DFT results

Calculations on GdPtSi (I41md, #109) with MACE-MPA-0 (machine-learned potential) yield a cell volume of 248.0 Å³ and a number of atoms in the cell of 12. With GGA-PBEsol, we obtain for Ge5SiN8 (Pm, #6) a unit cell volume (14 atoms) of 168.7 Å³.